First-principles data

Al3PSb2 [P3m1] was studied in r2SCAN (remark: without LO-TO splitting), where its top zone-centre optical mode equals 420 cm-1.
hexagonal Gd₂O₃ [P3̄m1] was studied in PBEsol, where its unit cell dimension a equals 3.705 Å, its c equals 5.834 Å, its density ρ equals 8.676 g/cm3, its mean NN distance equals 2.299 Å and its average distance from Gd to its 7 nearest neighbors equals 2.393 Å. In the lab, Gd2O3 (Ia-3) shows a density of 7630 kg/m³.
Within r2SCAN+rVV10, monoclinic HfMoN₂Zr [Cm] is found to have a density of states within about 0.2 eV of the Fermi energy of 0.250 states/eV per atom.
Within r2SCAN, cubic O₁₂Sr₃Ta₄ [Im3̄m] is found to have a B0 of 193 GPa.
cubic ordered Ta₀.₅Nb₀.₅Mn [Fm3̄m] was studied in r2SCAN, where its real permittivity ε′ at 633 nm equals 22 and its dielectric loss factor ε″ at 633 nm wavelength equals 40.
Within EAM (force field), tetragonal Fe₂TaTi₅ [P4̄m2] (remark: doubtful: the cell is unstable against strain in DFT) is found to have a B0 of 135 GPa.
the Si₂N₂O(010)/Au(001) interface was studied in r2SCAN+rVV10 (remark: this method failed its lab check), where its W_sep equals 1.27 J m-2, its metal–substrate work of adhesion Wa (not exceeding 2σ_metal) equals 1.27 J m-2 and its equilibrium wetting angle θeq equals 95 deg.
Within PBEsol+DMFT, Zn substituting for Cu (site 2 of 2) in CoNi5Cu4 [P4/mmm] (12.5% Zn) is found to have a largest lasting magnetic moment of any d shell in the paramagnetic regime of 1.106 μ_B and a largest instantaneous d-shell magnetic moment of 1.685 μ_B.